Crystal & Space group & Method & Result \\
\hline
Ba$_{3}$O$_{9}$Ru$_{2}$Sm & P6$_{3}$/mmc & r2SCAN & largest sphere-integrated spin magnetic moment (4f moments omitted) 1.35 μ_B; altermagnetic stabilisation energy, min E$_{other}$ − min E$_{AM}$ -94 meV per magnetic atom \\
Er$_{2}$FeSi$_{2}$ & C2/m & r2SCAN & largest sphere-integrated spin magnetic moment (4f moments omitted) 2.29 μ_B \\
Ir$_{2}$O$_{7}$Pr$_{2}$ pyrochlore & - & r2SCAN & largest sphere-integrated spin magnetic moment (4f moments omitted) 0.36 μ_B; altermagnetic stabilisation energy, min E$_{other}$ − min E$_{AM}$ -12 meV per magnetic atom \\
IrK$_{2}$Nd$_{2}$O$_{7}$ & R$\bar{3}$c & r2SCAN & largest sphere-integrated spin magnetic moment (4f moments omitted) 1.17 μ_B; altermagnetic stabilisation energy, min E$_{other}$ − min E$_{AM}$ -13 meV per magnetic atom \\
pyrochlore Ho$_{2}$O$_{7}$Ru$_{2}$ & - & r2SCAN & largest sphere-integrated spin magnetic moment (4f moments omitted) 1.18 μ_B \\